- RbZn2(HPO4)(PO4) (space group #2), (010)-oriented surface, outermost layer O, subsurface ZnO: r2SCAN meta-GGA occupied surface-state energy referenced to the valence band top 0.42 eV, depth of empty surface states below the conduction band minimum 0.15 eV, average surface stress (f_xx + f_yy)/2 (positive in tension) 0.3 N/m
- Sr3Sn2O7 (space group #63), (111)-oriented surface, outermost layer half a layer of Sr, subsurface O: r2SCAN meta-GGA occupied surface-state energy referenced to the valence band top 0.17 eV, depth of empty surface states below the conduction band minimum 0.62 eV, average surface stress (f_xx + f_yy)/2 (positive in tension) 1.2 N/m
- CaCO3 (space group P-1), (001) surface, ending in O over CaC: r2SCAN meta-GGA occupied surface-state energy referenced to the valence band top 0.23 eV, average surface stress (f_xx + f_yy)/2 (positive in tension) 1.0 N/m